Simulation summary

Crystal & Symmetry & Method & Wire-grid PER at 365 nm [dB] & Wire-grid transmittance T at λ = 365 nm [%] \\
\hline
CaBe2As2 & P-3m1 & Meep, on r2SCAN with the gap of HSE06 & 18.9 & 71 \\
AlWSi & P3$_{1}$12, no. 151 & Meep, on r2SCAN & 36.2 & 61 \\
FeTi$_{5}$Sb$_{2}$ & I4/mcm, no. 140 & Meep, on r2SCAN & 30.3 & 65 \\
HfZr2Cu & Cmcm & Meep, on r2SCAN & 25.5 & 67 \\
NiMg$_{3}$O$_{4}$ & Pm-3m, no. 221 & Meep, on r2SCAN+U with the gap of HSE06 & 0.0 & 96 \\
YFe4Ge2 & Pnnm & Meep, on r2SCAN & 23.2 & 65 \\
NaV2O4 & C2/c & Meep, on r2SCAN+U with the gap of HSE06 & 0.5 & 94 \\
PbZn$_{5}$La$_{2}$ & Cmcm, no. 63 & Meep, on r2SCAN & 27.2 & 67 \\
In$_{5}$Se$_{8}$ & F-43m, no. 216 & Meep, on r2SCAN+rVV10 & 13.2 & 77 \\
Heusler InZrAu$_{2}$ & Fm-3m, no. 225 & Meep, on r2SCAN & 27.9 & 66 \\
IrRu$_{3}$Nd$_{2}$B$_{4}$ & P-4m2, no. 115 & Meep, on r2SCAN & 22.3 & 67 \\
Sc4Zr2Tc3Al3 & P-3m1 & Meep, on r2SCAN & 40.5 & 64 \\